First-principles data

According to PBEsol, manganese monoxide (space group P4<sub>2</sub>/mmc) (remark: not the ground state) has a magnetic moment of 3.20 μB per formula unit.

According to r²SCAN+U+rVV10, La<sub>5</sub>O<sub>12</sub>W<sub>2</sub> (space group C2/m) (remark: the magnetic order is undecided) has a magnetic moment per formula unit of 1.00 μB.

According to r²SCAN+rVV10, ScHO (space group F-43m) has a net moment of 0.00 μB/formula unit.

According to PBEsol, Co<sub>3</sub>Fe<sub>4</sub>Pt (space group C2/m) (remark: another spin order may be lower) has a magnetic moment of 15.15 μB per formula unit.

At the r2SCAN level, RhS<sub>4</sub>ScSr (space group Pnma) shows a total spin moment of 0.00 μB per formula unit.

At the LDA level, O<sub>4</sub>TiV (space group Cmmm) shows a total magnetic moment of 1.00 μB per formula unit.

At the r2SCAN level, silver(II) disulfate (space group P-1) shows a magnetic moment of 0.00 μB/formula unit.

At the r²SCAN+U level, Ca<sub>2</sub>MoNa<sub>3</sub>O<sub>6</sub> (space group C2/m) shows a total spin moment per formula unit of 0.00 μB.

According to r2SCAN, IrMg<sub>2</sub>O<sub>6</sub>Tc (space group P-1) has a net moment of 0.00 μB per formula unit.

According to SCAN+rVV10, AlCGaLaMn<sub>2</sub> (space group P4mm) (remark: another spin order may be lower) has a net moment of 5.21 μB per formula unit.

According to rev-vdW-DF2, N<sub>2</sub>OSrW (space group Amm2) has a total spin moment of 0.00 μB per formula unit.

According to r2SCAN, AsBaMn (space group P4/nmm) (remark: doubtful: it relaxed to a cell whose proportions differ from the given one's by over 8%; other calculations of this phase find no net moment) has a magnetic moment of 3.96 μB/formula unit.

According to PBEsol, CuGaNiPt (space group P4/nmm) has a magnetic moment of 0.00 μB per formula unit.

At the r2SCAN level, Os<sub>3</sub>PtSb<sub>12</sub>Sr (space group R-3) shows a total magnetic moment of 0.00 μB/formula unit.

At the r2SCAN level, As<sub>3</sub>Li<sub>7</sub>Pt<sub>2</sub> (space group Imm2) shows a total spin moment of 0.00 μB per formula unit.

According to r²SCAN+rVV10, NbS (space group I41md) has a net magnetic moment of 0.00 μB per formula unit.

At the PBEsol level, FeRbS<sub>2</sub> (space group C2/c) (remark: other calculations of this phase find no net moment) shows a total spin moment of 0.99 μB per formula unit.

According to r2SCAN, CrNi<sub>2</sub>Pd (space group P4/mmm) has a net magnetic moment of 0.74 μB per formula unit.

According to r²SCANh, Mg15HgGe8Si8N32 (space group P1) has a total magnetic moment of 0.00 μB/formula unit.

According to r2SCAN, Ti3Sn (space group Pm-3m) has a net magnetic moment of 3.99 μB/formula unit.

According to HSE06, B1 barium telluride has a total magnetic moment per formula unit of 0.00 μB.

At the r2SCAN level, Fe<sub>2</sub>HfP (space group I4/mmm) shows a total magnetic moment of 0.00 μB per formula unit.

According to HSE06+D3, O<sub>24</sub>Pb<sub>23</sub>Sn (space group Amm2) has a net moment per formula unit of 0.00 μB.

At the r2SCAN level, K4BeP2 (space group R-3m) shows a total spin moment of 0.00 μB/formula unit.

According to r²SCANh, rubidium tungstate (space group Pnma) has a magnetic moment of 0.00 μB per formula unit.

At the PBEsol level, H<sub>2</sub>Sc<sub>3</sub>Si<sub>3</sub> (space group Cmcm) shows a total magnetic moment of 0.00 μB/formula unit.

According to r²SCAN+U+rVV10, CaNi<sub>3</sub>O<sub>7</sub> (space group R-3) has a magnetic moment per formula unit of 0.00 μB.

At the r2SCAN level, Li2Si2O5 (space group P2/c) shows a magnetic moment of 0.00 μB/formula unit.

According to LDA+U, EuNi2Si2 (space group I4/mmm) has a magnetic moment of 0.00 μB per formula unit.

According to r²SCAN+rVV10, wurtzite lithium bromide has a magnetic moment of 0.00 μB per formula unit.

At the r2SCAN level, AgGa<sub>2</sub>Hf (space group P4/mmm) shows a total spin moment of 0.00 μB/formula unit.

At the HSE06 level, AlAs<sub>8</sub>Ga<sub>2</sub>In<sub>5</sub> (space group P-4) shows a magnetic moment of 0.00 μB per formula unit.